[PBEsol] MgZn2Hg2Se2Te3 in P1: E_f = -0.41 eV per atom
[DD-r2SCANH] SiSSe in Ima2, at 8 GPa: calculated bandgap energy = 2.99 eV
[r2SCAN + spin-orbit coupling] HfGeO4 in I41/amd, free carriers (electrons): thermopower at 300 K for a doping level of 1e+18 cm⁻³ = -400 μV/K, thermopower at 300 K for a doping level of 1e+19 cm⁻³ = -210 μV/K, thermopower at 300 K for a doping level of 1e+20 cm⁻³ = -68 μV/K
[PBE+D3] tetragonal ZrO2: ε(0) = 61.4 [observed: static permittivity 26 (tetragonal, ceramic, 298 K, at 100 kHz)]
[r2SCAN+SOC] Sc2W2BC2 in P1, +1.6% biaxial strain in the (001) plane: N(E) within ~0.4 eV of E_F = 0.410 states/eV per atom
[r2SCAN+rVV10 and r2SCAN] BaAu2SnSe4 in I222: stiffness matrix element C44 = 7.1 GPa, stiffness matrix element C55 = 12.8 GPa, stiffness matrix element C66 = 17.9 GPa
[r2SCAN] Na2Ga2O2SSe in Pm, +2% biaxial strain in the (001) plane: E_strain = 4.516 meV atom⁻¹, average in-plane stress (tensile positive) = 1.857 GPa
[r2SCAN] Sc2RuAl in P4/mmm: R(450 nm) = 50 %, R(550 nm) = 51 %, R(633 nm) = 53 %, R(650 nm) = 52 %